Simulation summary

When intermetallic Ca5Ag2Bi (I4/mcm, #140) is calculated with r2SCAN meta-GGA, the ΔE_hull is 25 meV/atom, the cohesive energy of the solid is 2.80 eV per atom, the Fermi-level density of states is 0.50 per eV per atom, the γ_band is 9.36 mJ/(mol K²), the theoretical density is 4.26 g/cc and the DFT+SOC formation energy is -0.484 eV per atom. When Sc2FeCu (P4/mmm) is calculated with r2SCAN meta-GGA, the ΔE_hull is 112 meV/atom, the cohesive energy of the solid is 4.25 eV per atom, the Fermi-level density of states is 0.98 per eV per atom, the γ_band is 9.28 mJ/(mol K²) and the theoretical density is 5.17 g/cc. We ran PBEsol+DMFT on intermetallic MoAg (Pm-3m, #221) and found that its linear specific heat coefficient γ is 9.178 mJ/(mol K²). We ran r2SCAN+rVV10 on Mg4Se3S (R3m, #160) and found that its isochoric heat capacity CV at T = 50 K is 50.4 J/(mol K), its isochoric heat capacity CV at T = 100 K is 104.8 J/(mol K), its isochoric heat capacity CV at T = 200 K is 162.4 J/(mol K), its isochoric heat capacity CV at T = 298 K is 180.8 J/(mol K), its isochoric heat capacity CV at T = 600 K is 194.4 J/(mol K) and its isochoric heat capacity CV at T = 1000 K is 197.6 J/(mol K). When intermetallic La4Ir3Ga (Pmm2, #25) is calculated with r2SCAN meta-GGA, the ΔE_hull is 47 meV/atom, the cohesive energy of the solid is 5.74 eV per atom, the Fermi-level density of states is 0.51 per eV per atom, the γ_band is 9.68 mJ/(mol K²), the theoretical density is 10 g/cc and the DFT+SOC formation energy is -0.729 eV per atom. When HfIrAl (F-43m) is calculated with DFT (PBEsol), the lowest q = 0 optical phonon frequency ν_opt (minus sign if imaginary) is 142.6 cm⁻¹, the average linear CTE at room temperature is 5.872 ppm/K, the Gruneisen gamma at room temperature is 1.276, the Cp at room temperature is 74.19 J/(mol K) and the S(298.15 K) is 116.55 J/(mol K). We ran PBEsol+DMFT on Sc6IrCo5 (Cmmm) and found that its linear specific heat coefficient γ is 18.71 mJ/(mol K²). When yttrium molybdenum oxide (Y2Mo2O7) (Fd-3m, #227) (+1.6% strain along the [001] axis, no transverse cell relaxation) is calculated with PBEsol+DMFT, the linear specific heat coefficient γ is 87.81 mJ/(mol K²). We ran r2SCAN meta-GGA on scandium germanide (ScGe) (Immm, #71) and found that its ΔE_hull is 112 meV/atom, its cohesive energy of the solid is 4.74 eV per atom, its Fermi-level density of states is 0.55 per eV per atom, its γ_band is 2.60 mJ/(mol K²) and its theoretical density is 5.06 g/cc. We ran r2SCAN+rVV10 on gold fluoride (AuF5) (C2/c, #15) and found that its ΔE_hull is 85 meV/atom, its cohesive energy of the solid is 2.26 eV per atom, its Fermi-level density of states is 0.47 per eV per atom, its γ_band is 6.60 mJ/(mol K²), its theoretical density is 5.95 g/cc and its DFT+SOC formation energy is -0.928 eV per atom. We ran PBEsol+DMFT on the intermetallic La3RhAg2In3 (10-10) surface (P-62m, #189) (6.5-Å-thick slab) and found that its linear specific heat coefficient γ is 25.344 mJ/(mol K²). We ran r2SCAN meta-GGA on the compound Fe3Sn and found that its volume change on formation from the elements is -9.97 %, its formation enthalpy is 12.68 kJ/mol, its energy relative to competing phases is 12.8 kJ/mol, its Young's modulus is 139 GPa, its bulk modulus is 118 GPa and its shear modulus (μ) is 53 GPa. When rutile MoO2 is calculated with r2SCAN+U, the ΔE_hull is 0.0 meV/atom, the Fermi-level density of states is 0.10 per eV per atom, the γ_band is 0.69 mJ/(mol K²) and the theoretical density is 6.13 g/cc. As measured, MoO2 (distorted rutile, P21/c) has a density of 6.47 g/cm³. When strontium ruthenium oxide (SrRuO3) (P6_3mc, #186) is calculated with PBEsol+DMFT, the linear specific heat coefficient γ is 19.935 mJ/(mol K²). Measurements on SrRuO3 (Pnma) find a Sommerfeld coefficient of 33 mJ/(mol K²). When nickel tin fluoride (NiSnF6) (R-3, #148) is calculated with r2SCAN+U, the isochoric heat capacity CV at T = 50 K is 30.4 J/(mol K), the isochoric heat capacity CV at T = 100 K is 80.0 J/(mol K), the isochoric heat capacity CV at T = 200 K is 138.4 J/(mol K), the isochoric heat capacity CV at T = 298 K is 164.8 J/(mol K), the isochoric heat capacity CV at T = 600 K is 189.6 J/(mol K) and the isochoric heat capacity CV at T = 1000 K is 196.0 J/(mol K). When zinc scandium selenide (ZnSc5Se4) (I4/m, #87) is calculated with r2SCAN meta-GGA, the ΔE_hull is 23 meV/atom, the cohesive energy of the solid is 4.70 eV per atom, the Fermi-level density of states is 0.33 per eV per atom, the γ_band is 7.8 mJ/(mol K²) and the theoretical density is 4.93 g/cc.